Ba3LaFe2O9 [P-3m1]
functional: HSE06 hybrid DFT
theoretical bandgap E$_{g}$ for a single spin orientation: 2.77 eV

RhPdO$_{4}$ [No. 43]
functional: HSE06 hybrid DFT
theoretical bandgap E$_{g}$ for a single spin orientation: 1.45 eV

CmCuZnAs$_{2}$ [No. 156]
functional: HSE06 hybrid DFT
theoretical bandgap E$_{g}$ for a single spin orientation: 1.16 eV

Fe$_{2}$CoSr$_{3}$O$_{9}$ [No. 12]
functional: HSE06 hybrid DFT
theoretical bandgap E$_{g}$ for a single spin orientation: 1.71 eV